Calculated properties

## MgTaRh$_2$ (P4/mmm, no. 123)
HSE06 results
remark: doubtful: it relaxed to a cell whose proportions differ from the given one's by over 8%
E$_{form}$: -0.73 eV/atom

## KTcF$_5$ (C2/c, no. 15)
r2SCAN results
nearest-neighbour Tc–F distance: 1.91 Å
nearest-neighbour K–F distance: 2.58 Å

## La$_4$N$_2$Se$_3$ (C2/c, no. 15), arsenic replacing selenium, at (0.12, 0.13, 0.54), Wyckoff 8f, defect E$_{form}$ minimized over allowed chemical potentials
r2SCAN+rVV10 with HSE06 band edges results
formation energy in the -1 charge state with the Fermi level at the valence band maximum: 2.10 eV

## scandium hafnium gold nitride (ScHf2AuN) (P4/mmm)
r2SCAN results
remark: metallic, and in good metals electrons carry most of the heat
bulk/shear modulus ratio: 1.57
longitudinal elastic wave velocity (v$_l$): 5.08 km s⁻¹
transverse speed of sound: 2.98 km s⁻¹
average speed of sound: 3.31 km s⁻¹
Debye temperature (Θ$_D$): 385 K
minimum phonon thermal conductivity: 0.94 W/(m·K)

## SrPdAl6 (P4/mmm), (211) surface
r2SCAN results
γ$_{surf}$: 1.18 J m-2

## SrMg$_2$As$_2$ (P$\bar{3}$m1, no. 164), dysprosium replacing strontium
r2SCAN+rVV10 with HSE06 band edges results
remark: further charges may be stable; 4f levels left out
donor level (+/0) above E$_v$: 1.81 eV
donor level (+/0) below E$_c$: 0.14 eV

## Rb5TlC2O6F2 (Pm)
HSE06 results
average bond length from Tl to its 8 closest atoms: 2.965 Å
average bond length from Rb to its 8 closest atoms: 3.033 Å

## BaCaHf$_2$O$_6$ (Pmm2, no. 25)
vdW-DF-cx results
remark: doubtful: it includes the strain energy of another functional's geometry
E$_{form}$: -3.61 eV/atom

## BN, interstitial ruthenium diffusion, zinc-blende, 1+ charge state, unpaired electrons: 1
HSE06 results
remark: this method missed its lab check
migration energy for three-dimensional diffusion: 2.34 eV

## La$_2$PdSn$_6$ (Amm2, no. 38)
r2SCAN results
volume-normalized absorption cross section of a small nanosphere in water (400–700 nm): 15 μm²/μm³
volume-normalized absorption cross section of a small nanosphere in water (700–1350 nm): 4.2 μm²/μm³

## MgCdCo$_2$Ni$_2$In$_2$ (P$\bar{4}$m2, no. 115), at a pressure of 6 GPa
HSE06 results
N(E) within ~0.2 eV of E$_F$: 0.294 states/eV per atom
spin polarization near E$_F$: -12.64 %
maximum atom-resolved spin moment: 1.784 μ_B

## K$_2$LiTbCl$_6$ (P2$_1$/c, no. 14)
r2SCAN+rVV10 results
ΔE(VB1–VB2): 0.00 eV

## C8H5NiS5 (P21), at 3 GPa
rVV10 results
net magnetization: 0.05 μB/atom

## CaMgF4 (C2/c), at 600 K
r2SCAN results
cubic force at classical thermal amplitudes (% of harmonic): 27
four-phonon share of heat-carrying phonon scattering in per cent: 15
percent of lattice heat conduction due to interband phonon tunneling: 35

## Ge3C (R3m)
HSE06 results
remark: doubtful: it includes the strain energy of another functional's geometry
E$_{form}$: 0.60 eV/atom

## C$_{12}$H$_{12}$N$_2$O$_2$S (P$\bar{1}$, no. 2)
r2SCAN+rVV10 results
⟨q$_{Bader}$⟩(C): 0.32 e
⟨q$_{Bader}$⟩(H): 0.11 e
⟨q$_{Bader}$⟩(O): -1.23 e
⟨q$_{Bader}$⟩(N): -1.31 e
⟨q$_{Bader}$⟩(S): -0.10 e

## CaB$_2$C$_2$ (I4/mcm, no. 140)
r2SCAN results
⟨q$_{Bader}$⟩(Ca): 1.48 e
⟨q$_{Bader}$⟩(B): 1.86 e
⟨q$_{Bader}$⟩(C): -2.60 e

## Li$_2$GeBr$_4$ (Fdd2, no. 43)
r2SCAN+rVV10 results
m$_h$* along c: 0.92 m₀
hole eff. mass (b direction): 1.6 m₀
hole mass along the a-axis: 1.7 m₀

## Ru$_3$PtCu$_2$Al$_6$ (I4mm, no. 107)
optB86b-vdW results
remark: doubtful: it includes the strain energy of another functional's geometry
E$_{form}$: -0.61 eV/atom

## HfTa$_2$Ru$_3$ (P4/mmm, no. 123)
r2SCAN results
dip position in the reflection spectrum: 690 nm
reflectance R(λ$_{dip}$): 42 %

## Ti$_5$O$_8$ (P1, no. 1)
r2SCAN+U results
hull distance: 30 meV atom⁻¹
ρ: 4.30 g/cm^3

## C16H14MnN3O4 (P-1)
r2SCAN+rVV10 results
carbon 2p occupation number per atom: 2.6
barycentre of the filled part of the C 2p band referenced to the valence band edge E$_v$: -5.46 eV
oxygen 2p occupation number per atom: 4.5
barycentre of the filled part of the O 2p band referenced to the valence band edge E$_v$: -5.82 eV

## La$_2$CrO$_2$Se$_2$ (P$\bar{1}$, no. 2)
r2SCAN results
⟨q$_{Bader}$⟩(La): 2.00 e
⟨q$_{Bader}$⟩(Cr): 1.28 e
⟨q$_{Bader}$⟩(O): -1.35 e
⟨q$_{Bader}$⟩(Se): -1.29 e

## NaLi$_2$CuH$_4$ (I$\bar{4}$2m, no. 121)
r2SCAN results
hull distance: 27 meV atom⁻¹
E$_{coh}$: 2.47 eV/atom
ρ: 2.19 g/cm^3

## BaZn2Al3 (P6/mmm)
r2SCAN results
size of the Zn NMR quadrupolar coupling C$_Q$: 13.3 MHz
highest zero-field quadrupole resonance frequency of the Zn nuclei: 3.99 MHz
principal EFG component V$_{zz}$ at the Al site: 0.63 ×10²¹ V/m²
η$_Q$(Al): 0.62
size of the Al NMR quadrupolar coupling C$_Q$: 2.22 MHz
highest zero-field quadrupole resonance frequency of the Al nuclei: 0.624 MHz

## YPd$_8$Au$_2$ (C2/m, no. 12)
r2SCAN results
nearest-neighbour Pd–Au distance: 2.79 Å
distance between nearest palladium atoms: 2.79 Å
nearest-neighbour Y–Pd distance: 2.84 Å

## La3SbO7 (Cmcm), holes
r2SCAN + spin-orbit coupling results
S at carrier concentration 1e+18 cm⁻³ and T = 900 K: 764 μV/K
S at carrier concentration 1e+19 cm⁻³ and T = 900 K: 566 μV/K
S at carrier concentration 1e+20 cm⁻³ and T = 900 K: 368 μV/K
S at carrier concentration 1e+21 cm⁻³ and T = 900 K: 176 μV/K

## Ga$_4$SnS$_7$ (Pc, no. 7)
rVV10 results
theoretical smallest direct gap: 2.27 eV
expt.: band gap = 3.1 eV (monoclinic)

## TlCoCl3 (Pbca)
r2SCAN+U results
thallium 6s occupation number per atom: 2.0
barycentre of the filled part of the Tl 6s band referenced to the valence band edge E$_v$: -3.00 eV
thallium 6p occupation number per atom: 0.7
cobalt 3d occupation number per atom: 7.2
barycentre of the filled part of the Co 3d band referenced to the valence band edge E$_v$: -2.91 eV
chlorine 3p occupation number per atom: 5.5

## double perovskite Ba$_2$MgMoO$_6$, lithium replacing magnesium, at the defect's most favorable μ limit
r2SCAN with HSE06 band edges results
defect formation energy at mid-gap: -0.11 eV

## ZnN2F2 (C2/m)
LDA results
remark: doubtful
harmonic mean of the directional hole effective masses: 3.182 m₀

## La3Ni2B2N3 (I4/mmm)
r2SCAN results
size of the B NMR quadrupolar coupling C$_Q$: 1.47 MHz
highest zero-field quadrupole resonance frequency of the B nuclei: 0.734 MHz